Formula; Space group; Method; Remark; Result
MoInO4; Cmmm; DFT (PBEsol); -; unit-cell volume (12 atoms) 144.3 Å³
trigonal Mg2Hf4CN; P-3m1; hybrid DFT (HSE06); -; conventional cell volume (8 atoms) 142.3 Å³
hexagonal Na2CuBe3P3; P63mc; DFT (PBEsol); -; "cell volume V (18 atoms) 281.7 Å³; volume per atom 15.65 Å³"
orthorhombic Sc2Pd5Ag; Pbam; DFT (r2SCAN); -; unit cell volume (16 atoms) 255.2 Å³
tetragonal BaAg2SnSi; I4mm; DFT (PBEsol); -; volume of the conventional unit cell (10 atoms) 233.9 Å³
cubic Ti4Nb4Ta4CoCu3; P-43m; hybrid DFT (HSE06); doubtful: the cells may be in different spin or electronic states, so their differences needn't come from the stated change; "unit cell volume 258.8 Å³; number of atoms in the cell 16"
trigonal Co2Cu7; P-31m; hybrid DFT (HSE06); -; "volume of the unit cell 109.8 Å³; number of atoms in the cell 9"
orthorhombic In2Al2P3As; Cmm2; DFT-LDA; -; "unit cell volume 366.0 Å³; number of formula units Z 2"
Pd3Te2; Ibam; DFT (PBEsol); -; unit cell volume (Z = 4) 385.0 Å³
rhombohedral LiF2H; R-3m; revPBE+D3(BJ); -; "volume of the conventional unit cell (hexagonal axes) 106.0 Å³; number of atoms in the cell 12; volume per atom 8.836 Å³"
SnO(SO4); C2/c; r2SCAN+rVV10; -; unit cell volume (Z = 4) 362.0 Å³
LiSiBS4; I-4; DFT (r2SCAN); -; unit-cell volume (14 atoms) 250.3 Å³
tetragonal CuGa2S4; I-4; hybrid DFT (HSE06); -; cell volume V (14 atoms) 291.5 Å³
covellite CuS; P63/mmc; PET-MAD-S 1.6 (machine-learned potential); -; unit cell volume (Z = 6) 201.4 Å³
monoclinic CuMn2O5; C2/c; r2SCAN+U; -; "unit-cell volume 309.1 Å³; number of formula units Z 4"
rhombohedral NiCoO2; R-3m; r2SCAN+U; -; unit-cell volume (hexagonal axes, Z = 3) 112.8 Å³